According to r2SCAN+SOC, Cd2SnGeP4 (No. 82) (remark: The undoped crystal's own electrons and holes change the coefficient by 10 μV/K or more up to 10¹⁸ per cm³ at 900 K, and the second set's often at heavier doping and lower temperature too. Those values hang on the gap, and on giving electrons and holes the same relaxation time. r2SCAN usually makes a gap too narrow. HSE06 gives these bands a gap of 1.44 eV) has a carrier concentration n = p in the undoped material at 600 K of 5.9e+14 cm⁻³ and a carrier concentration n = p in the undoped material at 900 K of 3.8e+16 cm⁻³.
According to r2SCAN+SOC, PtCr2O8 (No. 12) (remark: The undoped crystal's own electrons and holes change the coefficient by 10 μV/K or more up to 10¹⁹ per cm³ at 900 K, and the second set's often at heavier doping and lower temperature too. Those values, of which some even have their sign reversed, hang on the gap, and on giving electrons and holes the same relaxation time. r2SCAN usually makes a gap too narrow. HSE06 gives these bands a gap of 2.12 eV) has a carrier concentration n = p in the undoped material at 600 K of 3.4e+16 cm⁻³ and a carrier concentration n = p in the undoped material at 900 K of 1.6e+18 cm⁻³.
At the HSE06+SOC level, stannite-type copper magnesium tin sulfide shows a carrier concentration n = p in the undoped material at 900 K of 6.4e+15 cm⁻³.
At the HSE06+SOC level, Sr2NbO3N (No. 63) shows a carrier concentration n = p in the undoped material at 900 K of 7.8e+15 cm⁻³.
According to r2SCAN+SOC, Ba4YCuW2O12 (No. 123) (remark: The undoped crystal's own electrons and holes change the coefficient by 10 μV/K or more up to 10²⁰ per cm³ at 300 K, up to 10²¹ at 600 K and up to 10²¹ at 900 K, and the second set's often at heavier doping and lower temperature too. Those values, of which some even have their sign reversed, hang on the gap, and on giving electrons and holes the same relaxation time. r2SCAN usually makes a gap too narrow. HSE06 gives these bands a gap of 1.37 eV) has a carrier concentration n = p in the undoped material at 300 K of 1.1e+19 cm⁻³, a carrier concentration n = p in the undoped material at 600 K of 7.6e+19 cm⁻³ and a carrier concentration n = p in the undoped material at 900 K of 1.8e+20 cm⁻³.